DFT results

## MoMnFe intermetallic in R-3m
r2SCAN results
ρλ along the worst axis: 25.9 ×10⁻¹⁶ Ω m²
transport spin polarization: 3 %

## ordered Y3CTe1.5Se0.5 in C2/m
r2SCAN results
ρλ along the worst axis: 58.7 ×10⁻¹⁶ Ω m²